Compound	Symmetry	Theory	Result
PbCa₂Te₃	Immm, orthorhombic	HSE06 hybrid DFT	cell volume (12 atoms) 400.3 Å³; volume per atom 33.36 Å³
PrNi3In6	Pmmn	r2SCAN meta-GGA	unit cell volume 398.4 Å³; number of formula units Z 2